DFT results

Zn₄B₆O₁₂Te in I4̄3m, #217 by r2SCAN meta-GGA => volume of the conventional unit cell 466.0 Å³, number of atoms in the cell 46, volume per atom 10.13 Å³
V₂Sn in I4/mmm, #139 by HSEsol => unit cell volume 90.21 Å³, number of atoms in the cell 6, volume per atom 15.03 Å³
Pb2SiGe2C in P3m1 by DFT (PBEsol) => volume of the conventional unit cell 140.8 Å³, number of formula units Z 1
HfVN2 in P-6m2 by r2SCAN meta-GGA => unit cell volume (Z = 1) 47.93 Å³
Ti₂NP in R3̄m, #166 by PET-OMat-S (machine-learned potential) => unit cell volume (hexagonal axes, 12 atoms) 149.4 Å³, volume per atom 12.45 Å³
CsCrF₃ in I4/mcm, #140 by r²SCAN+U => unit cell volume (Z = 4) 337.6 Å³
CsPbFBr₂ in P4/mmm, #123 by DFT-LDA => unit cell volume (5 atoms) 160.8 Å³
CsLi(ClO₄)₂ in C2, #5 by HSE06 hybrid DFT => unit cell volume 426.2 Å³, number of atoms in the cell 24
PbSnSeTe in P4/mmm, #123 by DFT-LDA => unit cell volume (Z = 1) 116.1 Å³
K2Au2ZrTe4 in C222 by r2SCAN meta-GGA => unit cell volume 594.0 Å³, number of atoms in the cell 18
SrSn2 in P63mc by r2SCAN meta-GGA => conventional cell volume 203.2 Å³, number of atoms in the cell 6, volume per atom 33.86 Å³
C₆H₂N₆O₂ in P2₁/c, #14 by r²SCAN+rVV10 => volume of the unit cell (Z = 2) 324.2 Å³, volume per atom 10.13 Å³